| Formula | System | Theory | Remark | Result |
|---|---|---|---|---|
| amorphous O66.67Si33.33 | Bi-for-Si substitution | HSE06 | this method failed its lab check; a learned potential made the glass; HSE06 spreads holes too much in silica; often metastable | site-to-site spread (1σ) of the (-1/-2) transition level above the valence band maximum 0.55 eV |
| amorphous Si2N2O | interstitial Au | HSE06 | this method failed its lab check in oxides; a learned potential made the glass | site-to-site spread (1σ) of the (+1/0) transition level above the valence band maximum 0.33 eV; site-to-site spread (1σ) of the (0/-1) transition level above the valence band maximum 0.40 eV; site-to-site spread (1σ) of the (+1/-1) transition level above the valence band maximum 0.33 eV |
| amorphous O60In40 | interstitial Cl | HSE06 | this method failed its lab check; a learned potential made the glass | site-to-site spread (1σ) of the (+1/0) transition level above the valence band maximum 0.51 eV; site-to-site spread (1σ) of the (0/-1) transition level above the valence band maximum 0.28 eV; site-to-site spread (1σ) of the (+1/-1) transition level above the valence band maximum 0.37 eV |
| amorphous HfAl2O5 | Al on Hf's site | HSE06 | this method failed its lab check; a learned potential made the glass; the carrier often lies away from the defect | site-to-site spread (1σ) of the (0/-1) transition level above the valence band maximum 0.15 eV |
| amorphous O45.45Hf18.18Si18.18N18.18 | C-for-N substitution | HSE06 | this method failed its lab check in oxides; a learned potential made the glass | site-to-site spread (1σ) of the (+2/+1) transition level above the valence band maximum 0.37 eV; site-to-site spread (1σ) of the (+1/0) transition level above the valence band maximum 0.61 eV; site-to-site spread (1σ) of the (0/-1) transition level above the valence band maximum 0.25 eV; site-to-site spread (1σ) of the (+2/0) transition level above the valence band maximum 0.44 eV; site-to-site spread (1σ) of the (+1/-1) transition level above the valence band maximum 0.27 eV; site-to-site spread (1σ) of the (+2/-1) transition level above the valence band maximum 0.26 eV |